Task: estimate the r2SCAN+rVV10 result for NiVSe4 (Cm).
Answer: monolayer thickness t (top to bottom atomic plane) 2.93 Å, center-to-center distance between adjacent layers in the bulk 5.67 Å and shortest interatomic distance between layers 3.42 Å

Q: What does r2SCAN + spin-orbit coupling give for Ag3Rh(PO4)2 (C2/m)?
A: The ratio of electrical conductivity to relaxation time at 900 K without doping is 0.00053 ×10¹⁸ per Ω m s.

Q: What does r²SCAN give for InGa<sub>3</sub>Sn<sub>3</sub> (P6<sub>3</sub>/m)?
A: The average Bader volume of In is 24.7 Å^3, the average Bader volume of Ga is 19.6 Å^3 and the average Bader volume of Sn is 27.1 Å^3.

Q: What does r2SCAN+rVV10 give for Ba2CdNpS5 (Cmc21)?
A: The effective mass of electrons is 12.00 m_e.

Task: estimate the r2SCAN+rVV10 and r2SCAN result for Ba4BiPO (I4mm).
Answer: average longitudinal optical (LO) phonon energy 20 meV

Q: What does r2SCAN+rVV10 give for Bi<sub>2</sub>Te<sub>3</sub> (0001) covered by AgGaTe<sub>2</sub> (101)?
A: The ideal work of separation is 0.224 J m⁻², the d<sub>min</sub> (film–substrate) is 2.97 Å and the interface dipole Δ is 0.181 eV.

Task: estimate the HSE result for Sr<sub>2</sub>LaWO<sub>6</sub> (C2/m).
Answer: theoretical E<sub>g</sub>^dir 1.44 eV

Task: estimate the r2SCAN+rVV10 result for Bi7Sb5 (Cm).
Answer: theoretical band-gap energy (incl. SOC) 0.00 eV

Q: What does r²SCAN give for Rb2ThSi3O9 (P63/m)?
A: The Fröhlich α (electrons) is 3.31, the electron polaron binding energy is 162 meV, the polaron mass for electrons is 0.96 m_e, the Fröhlich electron-phonon coupling parameter for holes is 10.6 and the average longitudinal optical (LO) phonon energy is 47 meV.

Task: estimate the PBEsol + spin-orbit coupling result for ThNi<sub>2</sub>B<sub>2</sub>C (I4/mmm).
Answer: electron–phonon coupling constant λ 0.63, partial λ of the lowest three phonon branches relative to λ<sub>tot</sub> 31 %, superconducting transition temperature 4.0 K, superconducting critical temperature T<sub>c</sub> (anisotropic calculation) 6.0 K, critical temperature T<sub>c</sub> estimated with McMillan's equation 4.9 K and superconducting transition temperature from the Allen–Dynes formula 5.0 K
In the lab, it shows a superconducting temperature of 8 K (LuNi2B2C type).

Q: What does r2SCAN+rVV10 give for Ag<sub>2</sub>InBi<sub>2</sub> (P2<sub>1</sub>/m)?
A: The plasma frequency is 5.26 eV, the rms electron group velocity at E<sub>F</sub> is 9.04 ×10⁵ m/s, the bulk resistivity × electron mean free path is 17.0 ×10⁻¹⁶ Ω m², the minimum unscreened plasma frequency is 4.76 eV, the largest principal plasma frequency is 5.75 eV and the ρλ along the most favorable axis is 14.6 ×10⁻¹⁶ Ω m².

Task: estimate the r²SCAN result for Na<sub>2</sub>HTeSO<sub>5</sub>F<sub>3</sub> (P2<sub>1</sub>/c).
Answer: electric field gradient V<sub>zz</sub> at H 3.04 ×10²¹ V/m², EFG asymmetry parameter η at the H site 0.09, modulus of the hydrogen nuclear quadrupole coupling e²Qq/h 0.210 MHz, highest-frequency H NQR line 0.162 MHz, electric field gradient V<sub>zz</sub> at Te -51.8 ×10²¹ V/m² and EFG asymmetry parameter η at the Te site 0.05